DFT results

r2SCAN+rVV10 gives KCoTiO4 (Pma2) a cell volume (28 atoms) of 357.6 Å³.
DFT (r2SCAN) predicts that cubic La₂NiGa₆ (Fm3̄m, cubic) has a cell volume of 708.2 Å³ and a number of formula units Z of 4.